TiZrN₂ (space group P4/mmm) | PBEsol+DMFT | linear specific heat coefficient γ: 4.740 mJ/(mol K²)
W₂TiTa (space group Fm3̄m) | GGA-PBEsol | lowest ω_opt(Γ) (< 0 if imaginary): 141.8 1/cm | mean linear thermal expansivity at 300 K: 6.271 10⁻⁶/K | mode-averaged Grüneisen parameter at T = 300 K: 1.741 | C_p at 300 K: 98.56 J/(mol K) | entropy at 298.15 K: 139.24 J/(mol K)
Ir₆VTi (space group P4/mmm) | r²SCAN | E above hull: 0.0 meV atom⁻¹ | E_coh per atom: 7.18 eV atom⁻¹ | DOS at the Fermi level: 0.46 per eV per atom | bare electronic specific heat coefficient γ: 8.72 mJ/(mol K²) | mass density: 18.5 g/cm^3 | formation energy with SOC: -0.664 eV atom⁻¹
GdFeO3-type bismuth manganite (BiMnO3) | r²SCAN | E above hull: 46 meV atom⁻¹ | E_coh per atom: 4.47 eV atom⁻¹ | DOS at the Fermi level: 0.14 per eV per atom | bare electronic specific heat coefficient γ: 1.65 mJ/(mol K²) | mass density: 8.73 g/cm^3 | formation energy with SOC: -1.564 eV atom⁻¹; vs measured: BiMnO3 (perovskite): density = 8.43 g/cm³ (from unit-cell volume)
FeTa₅ (space group Cmmm) | PBEsol+DMFT | linear specific heat coefficient γ: 14.202 mJ/(mol K²)
cubic perovskite NbBaO₃ | PBEsol+DMFT | linear specific heat coefficient γ: 4.415 mJ/(mol K²)
β-silicon nitride (Si3N4) | r2SCAN, harmonic | first phonon band gap edge ratio from r2SCAN (upper/lower, 1 when there is no gap): 1.16 | vibrational zero-point energy at the r²SCAN level: 116.3 meV atom⁻¹ | harmonic vibrational entropy at 298 K from r2SCAN: 60.2 J/(mol K); vs measured: Si3N4 (phase not stated): standard entropy = 64.2 J/(mol K) (298.15 K)
NbUO₅ (space group Pbcm), element: O | harmonic phonons (r2SCAN, with PBEsol+U's Born charges) | first phonon band gap edge ratio from r2SCAN (upper/lower, 1 when there is no gap): 1 | vibrational zero-point energy at the r²SCAN level: 62.4 meV atom⁻¹ | harmonic vibrational entropy at 298 K from r2SCAN: 150.5 J/(mol K) | harmonic heat capacity C_V at 298 K (r2SCAN): 137.9 J/(mol K) | centroid of the O-projected phonon DOS calculated with r2SCAN: 390 1/cm | oxygen mean force constant ⟨F⟩ calculated with r2SCAN: 190 N/m
Ga₃RhY₃Ge₂ (space group P6̄2m) | r²SCAN | E above hull: 0.0 meV atom⁻¹ | E_coh per atom: 4.69 eV atom⁻¹ | DOS at the Fermi level: 0.25 per eV per atom | bare electronic specific heat coefficient γ: 5.40 mJ/(mol K²) | mass density: 6.84 g/cm^3
La3PtO7 (space group Cmcm) | r²SCAN | phonon entropy S_ph(50 K): 28 J/(mol K) | phonon entropy S_ph(100 K): 81 J/(mol K) | phonon entropy S_ph(200 K): 185 J/(mol K) | phonon entropy S_ph(298 K): 268 J/(mol K) | phonon entropy S_ph(600 K): 441 J/(mol K) | phonon entropy S_ph(1000 K): 578 J/(mol K)
sodium aluminate (NaAlO2) (space group P4₁2₁2) | r²SCAN | phonon entropy S_ph(50 K): 4.0 J/(mol K) | phonon entropy S_ph(100 K): 16.8 J/(mol K) | phonon entropy S_ph(200 K): 46.0 J/(mol K) | phonon entropy S_ph(298 K): 71.6 J/(mol K) | phonon entropy S_ph(600 K): 128.8 J/(mol K) | phonon entropy S_ph(1000 K): 176.8 J/(mol K); vs measured: NaAlO2 (Pna21): standard entropy = 70.4 J/(mol K) (298 K)
Ni₂ZnSi₂ (space group I4/mmm) | PBEsol+DMFT | linear specific heat coefficient γ: 6.395 mJ/(mol K²)